According to PBE0, a complex of a P dopant on a Si site and a Si-on-N antisite defect in beta-silicon nitride (remark: P_Si–Si_N(+2) can rearrange into a lower defect; the host may rearrange around P_Si–Si_N(+2); P_Si–Si_N(0) can rearrange into a lower defect; P_Si–Si_N can rearrange into a lower defect) has a (2+/0) transition level above the valence band of 2.39 eV.

According to r2SCAN, corrected for spin-orbit coupling, potassium nonahydridorhenate (P-62m, no. 189) has a formation energy of -0.32 eV atom⁻¹.

At the DFT (r2SCAN) level, Sc8PTe3Se3 (R-3m, no. 166) shows a spectral position of the reflectivity minimum of 450 nm and a dip reflectance of 25 %.

According to r2SCAN shifted to the HSE06 gap, BaLi2S2 (I4/mmm, no. 139) has a refractive index for 589 nm light polarised normal to the c axis of 2.22 and a refractive index n in the crystallographic c direction at λ = 589 nm of 2.23.

According to DFT-PBEsol, In3BP3As (Amm2) has a lowest optical-branch frequency at the BZ center (negative for an imaginary mode) of 43.79 cm-1, a Tr(κL)/3 at 300 K of 9.745 W/(m K) and an orientation-averaged phonon thermal conductivity at 300 K for isotopically pure material of 9.781 W/(m K).

At the a dielectric-dependent hybrid + spin-orbit coupling level, β-Ga2O3/β-Al1.25Ga0.75O3 on β-Al0.5Ga1.5O3(001) (remark: this method failed a lab check: barrier for holes) shows a valence band lineup (β-Ga2O3 measured from β-Al1.25Ga0.75O3) of 0.205 eV.

According to r2SCAN with HSE06 band edges, a N interstitial in Al3YN4 (Cm, no. 8) has a (3+/2+) triple donor level above the valence band of 0.45 eV, a (3+/2+) triple donor level below the conduction band of 3.26 eV, a (0/-) acceptor level above the valence band of 2.03 eV, a (0/-) acceptor level below the conduction band of 1.68 eV, a (-/3-) transition level above the valence band of 3.52 eV and a (-/3-) transition level below the conduction band of 0.19 eV.

According to DFT (r2SCAN), Sn2NbSr2BaO9 (P3m1, no. 156) has a formation energy of -2.61 eV atom⁻¹.

At the r2SCAN+rVV10 with HSE06 band edges level, AlOCl/CdI2 bilayer shows a conduction band lineup (AlOCl measured from CdI2) of 2.13 eV.

At the DFT (LDA) level, HfMgAs2 (11-20) (R3m, no. 160) (slab thickness = 9.5 Å) shows an electronic density of states near the Fermi level (within about 0.2 eV) of 0.243 states/eV per atom.

According to r2SCAN+rVV10, IrCs2OCl5 (Cmcm, no. 63) has a K0 of 19 GPa.

At the r2SCAN+U level, V2RaF6 (P-31m, no. 162) shows an electron effective mass m* of 0.53 m_0.

At the DFT (r2SCAN) level, Ir4Sr2Ge3As (P-4m2, no. 115) shows a plasma frequency ωp of 3.55 eV, a root-mean-square Fermi velocity of 4.66 ×10⁵ m/s, a ρ·λ of 19.6 ×10⁻¹⁶ Ω m², a lowest Drude plasma frequency of 1.73 eV, a plasma frequency along the direction where it is highest of 4.18 eV and a product of bulk resistivity and mean free path (ρ0λ) along the optimal axis of 14.6 ×10⁻¹⁶ Ω m².

According to DFT (r2SCAN), In2Te3O9 (Pnma, no. 62) has an electron density-of-states effective mass of 6.0 m_0, an effective DOS Nc (T = 300 K) of 3.7e+20 cm⁻³, an energy offset of the second conduction band from the first of 0.00 eV, a hole mass of 3.4 m_0, a valence-band density-of-states effective mass of 6.0 m_0 and a 300 K effective density of valence-band states NV of 3.7e+20 cm⁻³.

At the DFT (r2SCAN) level, Al8W3 (113) (C2/m, no. 12) (outermost layer W, subsurface WAl8) shows a surface energy per unit area of 1.74 J/m^2.

According to r2SCAN+U, Sr2NbVO6 (I4/m) has a magnetization M of 0.00 μ_B/atom.

According to DFT (r2SCAN), RbGd(NH2)4 (C2/c) has a site-averaged Gd spin moment (incl. induced contributions) of 7 Bohr magnetons.

At the a dielectric-dependent hybrid + spin-orbit coupling level, the BaSn0.25Ti0.75O3/PbHfO3 interface grown on PbHfO3(001) shows a valence band lineup (BaSn0.25Ti0.75O3 measured from PbHfO3) of -0.580 eV, a calculated band gap of BaSn0.25Ti0.75O3 of 3.362 eV and a calculated band gap of PbHfO3 of 3.484 eV.

At the r2SCAN+U level, VTaMg2O6 (P2_1/m, no. 11) shows a V quadrupolar coupling constant CQ (absolute value) of 10.4 MHz and a highest pure quadrupole resonance frequency of vanadium of 2.23 MHz.

According to DFT (r2SCAN), SnAu2BaSe3S (P1, no. 1) (remark: signs depend on the cell's orientation) has a second harmonic generation (SHG) coefficient d11 of 33.9 pm/V, a second harmonic generation (SHG) coefficient d22 of 21.1 pm/V, a second harmonic generation (SHG) coefficient d31 of 15.1 pm/V, a second harmonic generation (SHG) coefficient d23 of -12.6 pm/V, a second harmonic generation (SHG) coefficient d16 of -6.91 pm/V and a second harmonic generation (SHG) coefficient d12 of -5.90 pm/V.

At the DFT (LDA) level, Al3Ag3Co2 (P4/mmm, no. 123) (remark: doubtful: it includes the strain energy of another functional's geometry) shows a formation energy of -0.12 eV atom⁻¹.

At the optB88-vdW level, a Fe dopant on a W site (next to 4 V and 4 W) in W2VNb (F-43m, no. 216) (6.25% Fe-doped) shows an electronic density of states near the Fermi level (within about 0.4 eV) of 0.788 states/eV per atom.

At the DFT (r2SCAN) level, AlGa5N4Sb2 (Pmm2, no. 25) shows a ρ of 6.032 g/cc, an average nearest-neighbor distance ⟨dNN⟩ of 2.080 Å, an a of 3.221 Å, a lattice parameter b of 11.68 Å, a c of 4.939 Å and an average distance from the N site to its 4 nearest neighbors of 2.020 Å.

According to DFT (r2SCAN), NiAsF (P2_1, no. 4) has an elastic constant C11 of 152 GPa, an elastic constant C12 of 80.4 GPa, an elastic constant C13 of 64.2 GPa, an elastic constant C22 of 122 GPa, an elastic constant C23 of 78.7 GPa and an elastic constant C33 of 150 GPa.